Computed values

| Formula | Space group | expt. | Method | Theoretical VBM–CBM gap [eV] |
|---|---|---|---|---|
| Ag₂HgS₄Sn | Ama2 | Ag2HgS4Sn (wurtzite-stannite, Pmn21): band gap 1.32 eV | DFT-HSE06 | 0.68 |
| K₃Pb₂RbZn₂ | Pm | - | DFT-HSE06 | 0.47 |
| LaMnSbO6 | P312 | - | DFT-HSE06 | 4.34 |
| SrNiIrO6 | P312 | - | r2SCAN+U | 0.62 |